r2SCAN+rVV10 gives cesium bisulfide in P4/nmm a unit cell volume (Z = 2) of 154.1 Å³.
optB88-vdW predicts that IrCu₂Al in R3m has a unit cell volume (hexagonal axes) of 318.1 Å³ and a number of atoms in the cell of 24.
BEEF-vdW gives MnWO4 in Cm a unit cell volume (24 atoms) of 289.9 Å³.
DFT (r2SCAN) predicts that Sc₂FeB₆ in Pbam has a unit cell volume (Z = 4) of 324.0 Å³.
DFT (PBEsol) predicts that Cs₂KMoI₆ in Fm3̄m has a unit cell volume (40 atoms) of 1759 Å³ and a volume per atom of 43.97 Å³.
PBE+D3(BJ) predicts that InGaS₂ in P6̄m2 has a unit cell volume of 191.0 Å³ and a number of formula units Z of 2.
DFT (r2SCAN) gives Cu2BeGeS4 in I-42m a unit cell volume of 274.2 Å³ and a number of atoms in the cell of 16.
r2SCAN+rVV10 gives Y2FeS5 in P21 a unit cell volume (Z = 2) of 307.7 Å³.